Computed values

compound & symmetry & method & remark & result \\
\hline
La3Ti2N3O4 & Immm & PET-OMAD-S (machine-learned potential) & - & volume of the conventional unit cell 316.0 Å³; number of atoms in the cell 24; volume per atom 13.17 Å³ \\
ordered TiZn$_{0.75}$Hg$_{0.25}$ & I4/mmm & MACE-MPA-0 (machine-learned potential) & - & conventional cell volume (16 atoms) 261.9 Å³; volume per atom 16.37 Å³ \\
BLu$_{12}$O$_{42}$PZr$_{10}$ & Cm & r2SCAN meta-GGA & - & unit-cell volume 1975 Å³; number of atoms in the cell 132 \\
rhombohedral Ba$_2$BiO$_6$Sb & - & HSE06 hybrid DFT & - & conventional cell volume (hexagonal axes) 468.9 Å³; number of atoms in the cell 30; volume per atom 15.63 Å³ \\
Ti2Sn & I4/mmm & r2SCAN+SOC & - & volume of the conventional unit cell 109.3 Å³; number of atoms in the cell 6 \\
GeSiTi & C2/c & DFT (PBE) & - & volume of the unit cell (12 atoms) 181.8 Å³ \\
InAlN2 & I-42d & PET-OMat-S (machine-learned potential) & - & volume of the conventional unit cell 209.0 Å³; number of formula units Z 4; volume per atom 13.06 Å³ \\
Fe-Al-Sn compound FeAlSn & I4mm & LAK & doubtful: the run may have ended in a false, metastable or unconverged electronic or spin state & cell volume (6 atoms) 97.29 Å³ \\
Sn$_2$Hg$_2$ZnS$_5$ (tin mercury zinc sulfide) & I$\bar{4}$m2 & MACE-MPA-0 (machine-learned potential) & - & unit-cell volume 554.6 Å³; number of formula units Z 2; volume per atom 27.73 Å³ \\
Ti$_3$MnFe$_2$C (titanium manganese iron carbide) & Fd$\bar{3}$m & r2SCAN meta-GGA & - & conventional cell volume (112 atoms) 1432 Å³ \\
LaAuSb$_2$ (lanthanum gold antimonide) & P4/nmm & HSE06+D3 & - & cell volume V 195.8 Å³; number of formula units Z 2 \\
Gd-Nb-Os compound GdNb$_5$Os$_4$ & P4/m & r2SCAN meta-GGA & - & cell volume V (10 atoms) 170.9 Å³ \\